DFT results

[r²SCAN] triclinic Eu3NpO7 [P-1]: unit cell volume (22 atoms) = 330.4 Å³, volume per atom = 15.02 Å³
[HSE06+D3(BJ)] triclinic silver(II) triflate [P-1]: conventional cell volume = 238.2 Å³, number of atoms in the cell = 17
[PBEsol] trigonal Zr2WMo3N6 [P3m1]: unit-cell volume = 126.0 Å³, number of atoms in the cell = 12
[r²SCAN] TaRh3Ge3 [P63/mmc]: unit cell volume (14 atoms) = 228.6 Å³
[r²SCAN] orthorhombic Y6Pd5Zn [Cmmm]: conventional cell volume (Z = 2) = 518.6 Å³
[r²SCAN] L12 Ni3Fe: conventional cell volume (4 atoms) = 43.36 Å³, volume per atom = 10.84 Å³
[r²SCAN+rVV10] C12H15ClN2O2S [P-1]: unit cell volume (66 atoms) = 620.4 Å³
[r²SCAN] Sc4O4Se3 [Amm2]: unit cell volume = 336.2 Å³, number of formula units Z = 2